r2SCAN predicts that RhPb6 (P4/mmm) has a volume of the conventional unit cell (7 atoms) of 196.5 Å³.

HSE06 gives Bi2Ta3Nb3S12 (P-62m, no. 189) a unit cell volume of 410.4 Å³, a number of formula units Z of 1 and a volume per atom of 20.52 Å³.

r2SCAN predicts that BaLuScO4 (C2/m, no. 12) has a unit-cell volume (28 atoms) of 399.8 Å³.

r2SCAN predicts that Pr2TiN3 (C2/c) has a unit cell volume (Z = 8) of 749.8 Å³.

r2SCAN predicts that YMgIn (P63/mmc) has a cell volume V of 149.8 Å³ and a number of atoms in the cell of 6.

r²SCAN+rVV10 gives K2NaAgCl4 (Imma) a unit-cell volume (Z = 4) of 806.7 Å³ and a volume per atom of 25.21 Å³.

PBEsol gives face-centered cubic copper a unit cell volume of 45.05 Å³, a number of atoms in the cell of 4 and a volume per atom of 11.26 Å³.

rVV10 gives Ge4STe3 (Pm, no. 6) a volume of the conventional unit cell of 223.9 Å³ and a number of formula units Z of 1.

PBE gives Ca3SnS (Pm-3m) a unit cell volume of 150.0 Å³ and a number of atoms in the cell of 5.

r2SCAN predicts that Ga2Al3Sb3As2 (Imm2, no. 44) has a unit cell volume of 529.5 Å³ and a number of formula units Z of 2.

r2SCAN predicts that CuAl8 (I4/mmm, no. 139) has a unit cell volume (18 atoms) of 275.9 Å³.

PBEsol predicts that Mg2Hg2Zn3CuS8 (Pm, no. 6) has a unit cell volume of 338.1 Å³ and a number of atoms in the cell of 16.